First-principles data

| formula | space group | theory | result |
|---|---|---|---|
| trigonal Hf2NbS5Te | P3m1, no. 156 | rVV10 | volume of the conventional unit cell (9 atoms) 206.8 Å³; volume per atom 22.98 Å³ |
| rhombohedral ordered Mg0.5Cd0.5O | R-3m, no. 166 | MS2 | conventional cell volume (hexagonal axes) 134.2 Å³; number of atoms in the cell 12 |
| Cu3Ti2Ta2O12 | Pn-3 | r²SCANh | unit cell volume (38 atoms) 407.4 Å³ |
| Pb3SnSe2Te2 | P4/mmm | PET-OMat-S (machine-learned potential) | unit-cell volume 258.0 Å³; number of formula units Z 1 |
| monoclinic CsYNi4Hf4Te10 | Cm, no. 8 | DFT (r2SCAN) | cell volume 1462 Å³; number of atoms in the cell 40; volume per atom 36.56 Å³ |
| orthorhombic ordered RbAuSe0.5S0.5 | Amm2, no. 38 | DFT (r2SCAN) | unit cell volume (12 atoms) 379.3 Å³; volume per atom 31.61 Å³ |
| hexagonal MoCoPt2 | P6_3/mmc, no. 194 | DFT (r2SCAN) | cell volume 120.6 Å³; number of formula units Z 2 |
| trigonal In2SbSeS | P-3m1, no. 164 | r²SCAN+rVV10 | cell volume 296.0 Å³; number of formula units Z 2 |
| trigonal MgHg2Zn3Se6 | P3m1, no. 156 | DFT-PBEsol | unit cell volume (Z = 1) 300.8 Å³ |
| rhombohedral HfGeSi4N8 | R3m, no. 160 | r²SCAN+rVV10 | unit cell volume (hexagonal axes, Z = 3) 395.2 Å³ |
| triclinic GeNb2O5 | P-1, no. 2 | DFT (r2SCAN) | volume of the conventional unit cell (80 atoms) 1171 Å³ |
| B2 ZrRu | Pm-3m | DFT-PBE | volume of the unit cell (2 atoms) 35.03 Å³ |